First-principles data

DFT-PBEsol predicts that Ga₃Y in Pm3̄m, No. 221 has a minimum optical phonon frequency ω_min at the Γ point (imaginary modes negative) of 90.57 cm^-1, a directionally averaged linear coefficient of thermal expansion (CTE) at 300 K of 17.72 ppm/°C, an overall Grueneisen parameter (T = 300 K) of 1.868, a heat capacity at 300 K under constant pressure of 100.12 J/(mol K) and a standard entropy at 298.15 K of 155.04 J/(mol K).